Li5GaSe4 (space group I-42m)
functional: HSEsol
unit cell volume (Z = 2): 410.8 Å³
volume per atom: 20.54 Å³

Ga4N3Sb (space group Amm2)
functional: SevenNet-l3i5 (machine-learned potential)
conventional cell volume: 263.8 Å³
number of atoms in the cell: 16
volume per atom: 16.49 Å³

C10H6S2 (space group P-1)
functional: r2SCAN+D3(BJ)
unit cell volume (Z = 2): 399.6 Å³

Sn2Al3RhY3 (space group P-62m)
functional: DFT (PBEsol)
unit cell volume (Z = 1): 190.8 Å³

TiCdInCl6 (space group P312)
functional: SevenNet-l3i5 (machine-learned potential)
unit cell volume (Z = 1): 266.5 Å³

Al4GaSb5 (space group R3m)
functional: DFT (PBE)
unit-cell volume (hexagonal axes): 906.4 Å³
number of formula units Z: 3
volume per atom: 30.21 Å³

kyawthuite (BiSbO4)
functional: vdW-DF-cx
volume of the conventional unit cell: 312.2 Å³
number of formula units Z: 4

WMnCuO6 (space group P-42_1m)
functional: DFT (r2SCAN)
cell volume (18 atoms): 184.7 Å³
volume per atom: 10.26 Å³